Crystal	Space group	System	lab value	Theory	Remark	Result
C₁₆H₁₆O₂S	P1̄, triclinic	-	-	r2SCAN+rVV10	-	conduction-band effective mass 5.00 m_0
In₂ZnTeS₃	P3m1, trigonal	(0001) face	-	r2SCAN+rVV10	-	E_surf 0.21 J/m²
PdNiY₂As₂	Pmc2₁, orthorhombic	-	-	TPSS	-	mean density of states in a window of roughly ±0.4 eV centred on E_F 0.432 states/eV per atom
RuIrLa₄Ca₄	I4/mmm, tetragonal	(001) in-plane biaxial strain of +0.5%	-	r²SCAN	without LO-TO splitting	top zone-centre optical mode 210 cm⁻¹
rhombohedral BiFeO3	R3c	-	a = 5.581, c = 13.876 Å (rhombohedral perovskite, 298 K)	r²SCAN	-	lattice constant a 5.575 Å; length of lattice vector c 13.854 Å
InTbNa₂Cl₆	R3, rhombohedral	-	-	r2SCAN+rVV10	4f levels left out	theoretical smallest direct band-gap energy E_g,dir 3.98 eV
SrFe₂(PO₄)₂·2H₂O	C2/m, monoclinic	-	-	r2SCAN+U	-	theoretical bandgap energy 3.46 eV
mackinawite (iron(II) sulfide)	-	for T = 300 K	-	r2SCAN+rVV10	-	median phonon mean free path for heat conduction 41 nm; v_median of heat-carrying phonons 2.7 km/s; median heat-carrier lifetime 15 ps
InNi₂La	Pmma, orthorhombic	(100) face, top layer a half layer of Ni, then LaNiIn	-	r²SCAN	-	tensile surface stress τ averaged over in-plane directions 0.9 N/m
Mg2GaAl	P4/mmm	-	-	r²SCAN	-	D(E_F) 0.35 per eV per atom
Al₂AgSc	P4/mmm, tetragonal	-	-	r²SCAN	-	electric field gradient V_zz at Sc 0.05 ×10²¹ V/m²; Sc quadrupolar asymmetry parameter η_Q 0.00; size of the Sc NMR quadrupolar coupling C_Q 0.281 MHz; highest Sc NQR frequency 0.060 MHz; electric field gradient V_zz at Ag 0.41 ×10²¹ V/m²; Ag quadrupolar asymmetry parameter η_Q 0.00
cubic manganese hexafluorozirconate	-	-	-	PET-OMat-S (machine-learned potential)	-	lowest Γ-point phonon frequency excluding acoustic modes (imaginary reported as negative) 22.11 cm⁻¹
Ni₁₇Ge₄Se₄	P4mm, tetragonal	-	-	r2SCAN+rVV10	-	volumetric mass density 8.37 g/cm^3; energy relative to competing phases 13 meV/atom; cohesive energy of the solid 4.70 eV per atom; electronic density of states at the Fermi level N(E_F) 0.42 per eV per atom
Bi₃Ca₈PO₂	Amm2, orthorhombic	-	-	MACE-MPA-0 (machine-learned potential)	-	modulus of rigidity (Hill average) 29.58 GPa; Hill-averaged Young's modulus 72.66 GPa; Poisson's ratio (Voigt–Reuss–Hill average) 0.228; speed of sound (longitudinal, polycrystalline) 4.290 km/s; transverse acoustic velocity v_T in polycrystalline form 2.546 km/s; Debye temperature (elastic) 282.4 K
chromium germanium telluride (CrGeTe₃)	R3̄, rhombohedral	for T = 600 K	-	r2SCAN+rVV10	-	single-grain lattice thermal conductivity κ_l (a axis, 100 nm grain) 3.6 W m-1 K-1; lattice thermal conductivity along the b axis within a single 100 nm grain 3.6 W m-1 K-1; lattice thermal conductivity along the c axis within a single 100 nm grain 0.47 W m-1 K-1
AlRu₆Zr₅	Immm, orthorhombic	-	-	r²SCAN	-	atomic volume 16.7 A^3/atom
Ag₂Rh₂Ca₅	Cmce, orthorhombic	-	-	r²SCAN	-	Fermi-level DOS projected onto Ca 3d orbitals (per eV per Ca atom) 0.31; Fermi-level DOS projected onto Rh 4d orbitals (per eV per Rh atom) 0.55; Fermi-level DOS projected onto Ag 4d orbitals (per eV per Ag atom) 0.010
monoclinic hafnium oxide	P2₁/c, monoclinic	Ba–Si complex (Ba_{Hf}–Si_{Hf})	-	HSE06	the host may rearrange around Ba_Hf–Si_Hf(+1); a lower state of Ba_Hf–Si_Hf(+1) may be missing; shallow levels aren't counted	highest stable charge state q_max 1 e
C₂₀H₂₈MgNa₂O₂₆	C2/m, monoclinic	-	-	r2SCAN+rVV10	-	atomic volume 9.2 A^3/atom
SnGa₄Pd₃Ba₂	P4̄m2, tetragonal	-	-	r²SCAN	-	plasma frequency 3.75 eV; square root of the mean-square Fermi velocity 4.69 ×10⁵ m/s; resistivity–mean free path product (ρλ) 17.3 ×10⁻¹⁶ Ω m²; minimum plasma frequency 2.17 eV; highest plasma frequency ω_p in any direction 4.33 eV; figure of merit ρλ along the optimal transport axis 13.2 ×10⁻¹⁶ Ω m²
ZnFe₄W	F4̄3m, cubic	-	-	HSE06	-	theoretical bandgap energy 0.00 eV
FeZrSbO6	P312	-	-	r2SCAN+U	-	paramagnetic Curie temperature θ_p -17 K
B2 CoTi	-	-	-	r2SCAN+rVV10	-	atomic volume 13.2 A^3/atom
Ru₇U₄As₆	Im3̄m, cubic	-	-	r²SCAN	-	C11 290 GPa; C12 119 GPa; C44 95.0 GPa